First-principles data

Q: What does r2SCAN + SOC give for KBiGeS4 in P21/c?
A: The r²SCAN bandgap including SOC is 1.75 eV.

Task: estimate the r2SCAN + SOC result for WTeO6 in R-3.
Answer: r²SCAN bandgap including SOC 2.41 eV

Q: What does r2SCAN + SOC give for Sr9Cu2Zn4O14 (strontium copper zinc oxide) in C2/m?
A: The r²SCAN bandgap including SOC is 2.32 eV.